DFT (r2SCAN) gives Be4TaHfC4 (P-3m1, trigonal) a total magnetic moment per formula unit of 0.00 μB.
r²SCAN+D4 predicts that ThAgYTe4 (P2_1/m, monoclinic) has a total magnetic moment per formula unit of 0.00 μB.
DFT (r2SCAN) predicts that AlB2 (P6/mmm, hexagonal) has a total magnetic moment per formula unit of 0.00 μB.
r²SCAN+rVV10 predicts that Cr5Rb3O10 (Cm, monoclinic) (remark: the magnetic order is undecided) has a total magnetic moment per formula unit of 13.00 μB.
DFT (r2SCAN) predicts that Ag5OF4 (I4/m, tetragonal) has a total magnetic moment per formula unit of 1.0 μB.
r²SCAN+rVV10 gives MnTiSe5 (P21/m) a total magnetic moment per formula unit of 0.00 μB.
DFT (r2SCAN) predicts that Hf2SiC (P6_3/mmc, hexagonal) has a total magnetic moment per formula unit of 0.00 μB.
r²SCAN+rVV10 gives CrTe5 (P2/m, monoclinic) a total magnetic moment per formula unit of 0.00 μB.
DFT (PBEsol) gives CaBaB8O14 (Pm, monoclinic) a total magnetic moment per formula unit of 0.00 μB.
DFT (r2SCAN) predicts that ZrHf4N5 (I4/m, tetragonal) has a total magnetic moment per formula unit of 0.00 μB.
r²SCAN+rVV10 gives AgZnF4 (P21/c) a total magnetic moment per formula unit of 0.00 μB.
r²SCAN+rVV10 predicts that Ta2AgYTe6 (P6_3/mcm, hexagonal) (remark: the magnetic order is undecided) has a total magnetic moment per formula unit of 0.00 μB.
DFT (r2SCAN) predicts that Ti2VPbSnC2 (P3m1) (remark: the magnetic order is undecided) has a total magnetic moment per formula unit of 0.35 μB.
DFT (r2SCAN) predicts that In2CdCa (P4/mmm, tetragonal) has a total magnetic moment per formula unit of 0.00 μB.
r²SCAN+rVV10 predicts that NpCuBaSe3 (P2_1/m, monoclinic) has a total magnetic moment per formula unit of 4.00 μB.
DFT (LDA) predicts that L12 CoNi3 (Pm-3m, cubic) has a total magnetic moment per formula unit of 3.55 μB.